First-principles data

Ca5 Mn2 N6 (Pm) / DFT (r2SCAN) / total spin moment 0.00 μB/formula unit
K1 Mo1 Nb1 O6 (P21/m) / DFT (r2SCAN) / magnetic moment 0.00 μB per formula unit
Co1 Cu1 S4 Zn2 (I-42m) / DFT (r2SCAN) / magnetic moment 2.0 μB/formula unit
Ge3 Li5 Sb1 (Amm2) / DFT (r2SCAN) / total magnetization 0.00 μB per formula unit
Hf2RuTiO8 (C222) / hybrid DFT (HSE06) (remark: another spin order may be lower) / net magnetic moment 2.00 μB per formula unit
F6 Mn1 Na2 Ni1 (R-3) / DFT (r2SCAN) (remark: another spin order may be lower) / total spin moment per formula unit 3.0 μB
Co4 Fe1 Pt1 (P6/mmm) / rVV10 / net magnetic moment 9.82 μB per formula unit
Bi3FeMo2O12 (C2/c) / r2SCAN+U / total magnetization 0.00 μB per formula unit
Cd3TeS2 (Cmc21) / r2SCAN+rVV10 / total spin moment 0.00 μB/formula unit
MnFe5Al6 (P4/mmm) / LAK (remark: doubtful: the cells may be in different spin or electronic states, so their differences needn't come from the stated change) / net magnetic moment 12.63 μB per formula unit
Ga3 Ti5 (I4/mcm) / HISS (remark: other calculations of this phase find no net moment) / magnetic moment 3.57 μB per formula unit
Ag2CoI4 (I-42m) / r2SCAN+U+rVV10 / magnetic moment 0.00 μB/formula unit
Fe6 Ni2 Pt1 (P-3m1) / hybrid DFT (HSE06) (remark: another spin order may be lower) / total magnetic moment per formula unit 20.93 μ_B
M-type hexaferrite BaFe12O19 / PBE0 / total magnetic moment 20.00 μB per formula unit
Al4 Co2 Li1 (P4/mmm) / DFT (r2SCAN) / total magnetic moment 0.00 μB/formula unit
As1 Cu1 Li1 O4 (P42/m) / r2SCAN+U / magnetic moment per formula unit 1.00 μB
Sr2MnZnO2SeS (P3m1) / vdW-DF-cx (remark: another spin order may be lower) / total magnetic moment per formula unit 5.00 μ_B
Ge2 Rh1 Sr1 (Cmcm) / DFT (r2SCAN) / magnetic moment 0.00 μB/formula unit
Al3 Mg1 Sc12 (P4/mmm) / DFT (r2SCAN) / net magnetic moment 6.9 μB per formula unit
Ba1 Te2 (I4/mcm) / DFT (r2SCAN) / total spin moment 0.00 μB/formula unit
Rh4InAs3 (Pm) / DFT (r2SCAN) / magnetic moment 0.00 μB/formula unit
La2 Mn1 O6 Si1 (P4/mmm) / SCAN (remark: another spin order may be lower) / magnetic moment per formula unit 3.62 μB
CrSb2 (Pnnm) / SCAN (remark: other calculations of this phase find no net moment) / total magnetic moment per formula unit 3.01 μB
Pd1 Pt1 Te3 (R-3m) / vdW-DF3-opt2 / total spin moment 0.00 μB/formula unit